Computed values

Cs4Ni3F10 [Cmce, no. 64] by r2SCAN+U → Pugh ratio (K/G) 2.24, longitudinal sound velocity 3.59 km/s, speed of sound (transverse waves) 1.90 km/s, Debye-averaged speed of sound 2.12 km/s, ΘD 242 K, amorphous limit of the lattice thermal conductivity 0.60 W/(m·K)
LiReO3 [R3c] by r2SCAN → rhenium 5d density of states at the Fermi energy per eV per rhenium atom 1.34, oxygen 2p density of states at the Fermi energy per eV per oxygen atom 0.23
Ag2MgSiO4 [I-42m, no. 121] by PBEsol → cell volume per atom 12.8 Å³/atom
Ba4Cu3Ag3 [P2/m, no. 10], 1/1 superlattice by PBEsol → cell volume per atom 29.6 Å³/atom
LuSbI6 [C2] by r2SCAN shifted to the HSE06 gap+SOC → refractive index n for 589 nm light polarised normal to (001) 2.61, refractive index for 589 nm light polarised parallel to the b-axis 2.74, index of refraction along a at a wavelength of 589 nm 2.74
WAlO4 [Cmmm, no. 65], (010) face, film thickness 10.0 Å by HSE06 (remark: doubtful: it includes the strain energy of another functional's geometry) → E_surf 0.88 J m-2
Ba2CaF8 [Cm] by r2SCAN → convex hull distance ΔE_hull 51 meV per atom, atomization energy per atom 4.60 eV per atom, density 4.60 g/cc
trigonal Ta2C (10-10) on cubic LaNi2 (100), lattice match 4 by r2SCAN+rVV10 → work per unit area to separate the interface into two free surfaces 3.68 J m-2, minimum atom–atom distance between film and substrate 2.47 Å, contact potential difference (CPD) 1.49 eV
SrAg2Te2 [Pnma, no. 62] by r2SCAN+rVV10 shifted to the HSE06 gap → calculated absorption onset relative to the band gap 0.05 eV, photon energy at which the direct absorption coefficient reaches 10 μm⁻¹ 2.04 eV, direct-transition absorption coefficient α(589 nm) 13 per μm, limiting efficiency of a 0.5-micrometre-thick solar cell based on the direct absorption spectrum 30.8 %
Si0.59375Ge0.40625/Si0.9375Ge0.0625 on Si(110) by HSE06+SOC → barrier height for electrons going from Si0.59375Ge0.40625 to Si0.9375Ge0.0625 -0.081 eV, barrier height for holes going from Si0.59375Ge0.40625 to Si0.9375Ge0.0625 0.376 eV, calculated energy gap of Si0.59375Ge0.40625 0.772 eV, calculated energy gap of Si0.9375Ge0.0625 1.068 eV
Sb3O4Cl [P2/c, no. 13] by r2SCAN → second-order elastic constant C44 15.6 GPa, second-order elastic constant C55 17.2 GPa, second-order elastic constant C66 14.3 GPa, second-order elastic constant C15 7.7 GPa, second-order elastic constant C25 1.1 GPa, second-order elastic constant C35 3.8 GPa
C9H5CrNO4 [P21/c, no. 14], Cl_O defect, defect on 4e at 0.45, 0.62, 0.05, at the chemical potentials of the phases the host would decompose to by r2SCAN+rVV10 with HSE06 band edges → defect formation energy of the +1 charge state for EF at the valence band edge 1.55 eV, defect formation energy of the 0 charge state for EF at the valence band edge 2.32 eV, defect formation energy of the -1 charge state for EF at the valence band edge 4.47 eV